Calculations on Ga₃AlP₂As₂ (Amm2) with HSE06 yield a theoretical band gap of 1.92 eV.
Calculations on TiNb₂P (Cmcm) with r2SCAN yield a field gradient Vzz (Ti) of 2.22 ×10²¹ V/m², a field gradient's asymmetry (Ti) of 0.55, a quadrupole coupling size (Ti) of 13.3 MHz, a highest NQR line (Ti) of 2.75 MHz, a field gradient Vzz (Nb) of -3.82 ×10²¹ V/m² and a field gradient's asymmetry (Nb) of 0.90.
With r2SCAN, we obtain for Sr₃ScTi₂O₉ (P3̄m1) a states at the Fermi level per eV per atom of its element (Sr 4d) of 0.028, a states at the Fermi level per eV per atom of its element (Sc 3d) of 0.004, a states at the Fermi level per eV per atom of its element (Ti 3d) of 0.004 and a states at the Fermi level per eV per atom of its element (O 2p) of 0.46.
With r2SCAN+rVV10, we obtain for Rb2NaYCl6 (P21/c) a quadrupole coupling size (Na) of 0.190 MHz, a highest NQR line (Na) of 0.098 MHz, a field gradient Vzz (Y) of 0.36 ×10²¹ V/m² and a field gradient's asymmetry (Y) of 0.82.
Calculations on hexagonal InGaO₃ (P6₃/mmc) (with r2SCAN cell and atomic positions) with evGW0 yield a theoretical least direct gap of 4.12 eV. Experiment gives InGaO3 (β-Ga2O3 type, C2/m) a band gap of 3.3 eV (approximate).
With HSE06, we obtain for Re on Ti's site in amorphous TiO2 (mean over sites) (remark: this method failed its lab check; a learned potential made the glass) a transition level above valence band (+3/+2) of 2.14 eV, a transition level below conduction band (+3/+2) of 2.10 eV, a transition level above valence band (+2/+1) of 2.71 eV, a transition level below conduction band (+2/+1) of 1.54 eV, a transition level above valence band (+1/0) of 3.09 eV and a transition level below conduction band (+1/0) of 1.15 eV.
With r2SCAN, we obtain for PdAu₃In₃Sn₃ (P3m1) a formation energy of -0.27 eV per atom.
With r2SCAN, we obtain for monoclinic Li₂TiO₃ (temp. 300 K) a median free path (heat carriers) of 7.9 nm, a median speed (heat carriers) of 5.0 km/s and a median lifetime (heat carriers) of 1.5 ps.
Calculations on Sc₄WRu₅ (1 0 0) (P4/m) with r2SCAN yield a surface energy of 2.33 J/m².
Calculations on Sr₂Pd₄Bi₃ (Cmce) with r2SCAN yield a width of hyperbolic range of 0.00 eV and a mean interband ε2 from 800 to 2500 nm of 34.
Calculations on Ti₄C₂BiSb (P6̄m2) with r2SCAN yield a plasma frequency of 4.82 eV, a rms Fermi velocity of 4.58 ×10⁵ m/s, a resistivity times mean free path of 10.4 ×10⁻¹⁶ Ω m², a lowest plasma frequency of 2.57 eV, a highest plasma frequency of 5.61 eV and a resistivity times mean free path along best axis of 7.62 ×10⁻¹⁶ Ω m².
Calculations on LaAsO₄ (I4₁/amd) with HSE06 yield a magnetic moment of 0.00 μB per atom.
With r2SCAN+rVV10, we obtain for InGeTe₃ (0001) (P3̄1m) a surface ionization energy of 5.49 eV.
With r2SCAN, we obtain for Rb2MoO3(SeO3) (Pnma) (at 300 K) a frequency below which heat is carried in 100 nm grains (90%) of 752 cm-1.
With RPA@r2SCAN, we obtain for IrCuCdGa (I4̄m2) a formation energy of -0.07 eV per atom.
Calculations on BaZnAl (Cmcm) with r2SCAN+rVV10 yield a mean Bader basin volume (Ba) of 39.4 Å³, a mean Bader basin volume (Zn) of 36.6 Å³ and a mean Bader basin volume (Al) of 16.1 Å³.